Calculations on Ga1 Ni2 Ti2 (space group Immm) with DFT (r2SCAN) yield an E_hull of 75 meV per atom, a crystal binding energy relative to isolated atoms of 4.74 eV/atom, a N(E_F) of 0.83 per eV per atom, a γ_bare of 9.80 mJ/(mol K²) and a D_calc of 6.80 g/cm^3.
With DFT (r2SCAN), we obtain for perovskite barium metastannate (BaSnO3) a Cv (T = 50 K) of 20.5 J/(mol K), a Cv (T = 100 K) of 53.0 J/(mol K), a Cv (T = 200 K) of 87.5 J/(mol K), a Cv (T = 298 K) of 103.0 J/(mol K), a Cv (T = 600 K) of 118.0 J/(mol K) and a Cv (T = 1000 K) of 122.0 J/(mol K).
Calculations on CaBe2P2 (space group P-3m1) with DFT (r2SCAN) yield a Cv (T = 50 K) of 8.5 J/(mol K), a Cv (T = 100 K) of 37.0 J/(mol K), a Cv (T = 200 K) of 81.0 J/(mol K), a Cv (T = 298 K) of 101.0 J/(mol K), a Cv (T = 600 K) of 118.0 J/(mol K) and a Cv (T = 1000 K) of 122.0 J/(mol K).
Calculations on the (10-10) surface plane of Cu1 Ni1 (space group P63/mmc) (d_slab = 6.4 Å) with PBEsol+DMFT yield an electronic specific heat coefficient of 18.250 mJ/(mol K²).
With DFT (r2SCAN), we obtain for Sc3 Zn1 (space group Imma) an E_hull of 65 meV per atom, a crystal binding energy relative to isolated atoms of 3.54 eV/atom, a N(E_F) of 0.77 per eV per atom, a γ_bare of 7.24 mJ/(mol K²) and a D_calc of 3.88 g/cm^3.
With r2SCAN+rVV10, we obtain for S1 Sc4 Te5 (space group C2/m) a 50 K vibrational entropy of 51 J/(mol K), a 100 K vibrational entropy of 145 J/(mol K), a 200 K vibrational entropy of 286 J/(mol K), a 298 K vibrational entropy of 379 J/(mol K), a 600 K vibrational entropy of 549 J/(mol K) and a 1000 K vibrational entropy of 676 J/(mol K).
With DFT (r2SCAN), we obtain for Cu3 Te2 (space group P-421m) an E_hull of 12 meV per atom, a crystal binding energy relative to isolated atoms of 3.32 eV/atom, a N(E_F) of 0.78 per eV per atom, a γ_bare of 9.20 mJ/(mol K²), a D_calc of 7.25 g/cm^3 and a ΔE_f with SOC of -0.068 eV/atom.
Calculations on Pb1 Pt1 Zr1 (space group F-43m) with PET-OMAD-S (machine-learned potential) yield a lowest Γ-point phonon frequency excluding acoustic modes (imaginary reported as negative) of 142.8 1/cm, a mean coefficient of linear thermal expansion at T = 300 K of 7.782 ppm/K, a Grüneisen γ(300 K) of 1.671, a molar heat capacity at constant pressure and 300 K of 72.99 J/(mol K) and an entropy at 298.15 K of 116.70 J/(mol K).
With PBEsol+DMFT, we obtain for Al1 Co1 Cu1 Ru1 (space group P4mm) (shear strain of +4.5% between the [001] and [110] directions) an electronic specific heat coefficient of 19.188 mJ/(mol K²).
Calculations on Fe1 Rh1 Ta2 (space group P4/mmm) with DFT (r2SCAN) yield an E_hull of 105 meV per atom, a crystal binding energy relative to isolated atoms of 6.72 eV/atom, a N(E_F) of 1.01 per eV per atom, a γ_bare of 9.52 mJ/(mol K²), a D_calc of 14.3 g/cm^3 and a ΔE_f with SOC of -0.223 eV/atom.
Calculations on TiMn3Ga2C2 (space group P3m1) with DFT (r2SCAN) yield an E_hull of 78 meV per atom, a crystal binding energy relative to isolated atoms of 4.72 eV/atom, a N(E_F) of 0.34 per eV per atom, a γ_bare of 6.48 mJ/(mol K²) and a D_calc of 6.61 g/cm^3.
With DFT (r2SCAN), we obtain for Mg1 Sn1 Zr2 (space group P4/mmm) a lowest Γ-point phonon frequency excluding acoustic modes (imaginary reported as negative) of 134.3 1/cm, a mean coefficient of linear thermal expansion at T = 300 K of 9.780 ppm/K, a Grüneisen γ(300 K) of 1.449, a molar heat capacity at constant pressure and 300 K of 97.72 J/(mol K) and an entropy at 298.15 K of 138.44 J/(mol K).
With DFT (r2SCAN), we obtain for Sr2Pt4Al3Si (space group P-4m2) an E_hull of 60 meV per atom, a crystal binding energy relative to isolated atoms of 5.20 eV/atom, a N(E_F) of 0.46 per eV per atom, a γ_bare of 11.0 mJ/(mol K²), a D_calc of 9.13 g/cm^3 and a ΔE_f with SOC of -1.005 eV/atom.
With DFT (r2SCAN), we obtain for Cu4 La1 Sc1 (space group P6/mmm) an E_hull of 9 meV per atom, a crystal binding energy relative to isolated atoms of 4.13 eV/atom, a N(E_F) of 0.59 per eV per atom, a γ_bare of 8.40 mJ/(mol K²) and a D_calc of 6.74 g/cm^3.
Calculations on Nb3Ni (space group Cmmm) with DFT (r2SCAN) yield an E_hull of 66 meV per atom, a crystal binding energy relative to isolated atoms of 6.05 eV/atom, a N(E_F) of 0.81 per eV per atom, a γ_bare of 7.60 mJ/(mol K²) and a D_calc of 8.72 g/cm^3.
With DFT (r2SCAN), we obtain for In1 Ir2 Sb1 Ta2 (space group I-42d) a Cv (T = 50 K) of 44.4 J/(mol K), a Cv (T = 100 K) of 101.4 J/(mol K), a Cv (T = 200 K) of 135.0 J/(mol K), a Cv (T = 298 K) of 142.8 J/(mol K), a Cv (T = 600 K) of 147.6 J/(mol K) and a Cv (T = 1000 K) of 148.8 J/(mol K).
Calculations on Au1 I6 Np1 (space group C2/m) with r2SCAN+rVV10 yield a crystal binding energy relative to isolated atoms of 2.85 eV/atom, a N(E_F) of 0.24 per eV per atom, a γ_bare of 4.56 mJ/(mol K²), a D_calc of 6.24 g/cm^3 and a ΔE_f with SOC of -0.650 eV/atom.
Calculations on Mn2 Ta1 Te6 (space group C2/m) with r2SCAN+rVV10 yield an E_hull of 37 meV per atom, a crystal binding energy relative to isolated atoms of 3.75 eV/atom, a N(E_F) of 0.39 per eV per atom, a γ_bare of 8.28 mJ/(mol K²), a D_calc of 7.16 g/cm^3 and a ΔE_f with SOC of -0.383 eV/atom.
Calculations on O24 Ti1 V15 (space group P1) with DFT (r2SCAN) yield an E_hull of 0.0 meV per atom, a crystal binding energy relative to isolated atoms of 6.27 eV/atom, a N(E_F) of 0.21 per eV per atom, a γ_bare of 20.0 mJ/(mol K²) and a D_calc of 4.99 g/cm^3.
Calculations on Co3 Ni1 (space group P4/nmm) with PBEsol+DMFT yield an electronic specific heat coefficient of 50.96 mJ/(mol K²).
Calculations on Ba2Ag3In5 (space group Ibam) with DFT (r2SCAN) yield an E_hull of 18 meV per atom, a crystal binding energy relative to isolated atoms of 2.88 eV/atom, a N(E_F) of 0.50 per eV per atom, a γ_bare of 11.7 mJ/(mol K²) and a D_calc of 7.06 g/cm^3.
Calculations on Cd2 Te3 Zn1 (space group Cc) with r2SCAN+rVV10 yield a Cv (T = 50 K) of 73.8 J/(mol K), a Cv (T = 100 K) of 118.8 J/(mol K), a Cv (T = 200 K) of 140.4 J/(mol K), a Cv (T = 298 K) of 145.2 J/(mol K), a Cv (T = 600 K) of 148.8 J/(mol K) and a Cv (T = 1000 K) of 149.4 J/(mol K).
With DFT (r2SCAN), we obtain for Fe6 Ge6 Mg1 (space group P6/mmm) an E_hull of 25 meV per atom, a crystal binding energy relative to isolated atoms of 4.14 eV/atom, a N(E_F) of 0.25 per eV per atom, a γ_bare of 7.5 mJ/(mol K²) and a D_calc of 7.34 g/cm^3. When it is measured, the density is 7.3 g/cm³.
With PBEsol+DMFT, we obtain for Co7Ni2 (space group P-31m) an electronic specific heat coefficient of 149.85 mJ/(mol K²).
Calculations on Nb1 W3 (space group Immm) with DFT (r2SCAN) yield an E_hull of 11 meV per atom, a crystal binding energy relative to isolated atoms of 7.64 eV/atom, a N(E_F) of 0.38 per eV per atom, a γ_bare of 3.56 mJ/(mol K²), a D_calc of 16.38 g/cm^3 and a ΔE_f with SOC of -0.042 eV/atom.
With DFT (r2SCAN), we obtain for Ag1 Ba5 Ir1 (space group C2/c) an E_hull of 47 meV per atom, a crystal binding energy relative to isolated atoms of 3.06 eV/atom, a N(E_F) of 0.62 per eV per atom, a γ_bare of 10.22 mJ/(mol K²), a D_calc of 4.58 g/cm^3 and a ΔE_f with SOC of -0.161 eV/atom.
Calculations on B33 HfPt with DFT (r2SCAN) yield a 50 K vibrational entropy of 11.4 J/(mol K), a 100 K vibrational entropy of 33.6 J/(mol K), a 200 K vibrational entropy of 64.2 J/(mol K), a 298 K vibrational entropy of 83.4 J/(mol K), a 600 K vibrational entropy of 117.8 J/(mol K) and a 1000 K vibrational entropy of 143.0 J/(mol K).
Calculations on InCr4Se8 (space group F-43m) with DFT (r2SCAN) yield an E_hull of 0.0 meV per atom, a crystal binding energy relative to isolated atoms of 3.59 eV/atom, a N(E_F) of 0.61 per eV per atom, a γ_bare of 18.6 mJ/(mol K²) and a D_calc of 5.32 g/cm^3.
With r2SCAN+U+rVV10, we obtain for cobalt(IV) oxide (CoO2) (space group C2/m) a 50 K vibrational entropy of 1.8 J/(mol K), a 100 K vibrational entropy of 6.9 J/(mol K), a 200 K vibrational entropy of 22.2 J/(mol K), a 298 K vibrational entropy of 39.0 J/(mol K), a 600 K vibrational entropy of 80.7 J/(mol K) and a 1000 K vibrational entropy of 116.4 J/(mol K).
Calculations on Sr5RhAg2 (space group C2/c) with DFT (r2SCAN) yield an E_hull of 48 meV per atom, a crystal binding energy relative to isolated atoms of 2.71 eV/atom, a N(E_F) of 0.59 per eV per atom, a γ_bare of 11.20 mJ/(mol K²) and a D_calc of 4.41 g/cm^3.
Calculations on CaCoRhSi2 (space group I-4m2) with DFT (r2SCAN) yield an E_hull of 21 meV per atom, a crystal binding energy relative to isolated atoms of 5.09 eV/atom, a N(E_F) of 0.31 per eV per atom, a γ_bare of 3.60 mJ/(mol K²) and a D_calc of 5.45 g/cm^3.
Calculations on Ba1 Ni1 O5 Pr2 (space group Immm) with r2SCAN+U yield a 50 K vibrational entropy of 25.2 J/(mol K), a 100 K vibrational entropy of 74.7 J/(mol K), a 200 K vibrational entropy of 167.4 J/(mol K), a 298 K vibrational entropy of 238.5 J/(mol K), a 600 K vibrational entropy of 382.5 J/(mol K) and a 1000 K vibrational entropy of 494.1 J/(mol K).